Q: What does r2SCAN meta-GGA give for a Hᵢ center in La₃PbSn₆ (Cmmm, #65)?
A: The binding energy of one added H atom is -0.26 eV, the volume that one added H atom takes up is 1.4 Å³ and the change of the cell's net moment with one H atom added is 0.00 μB.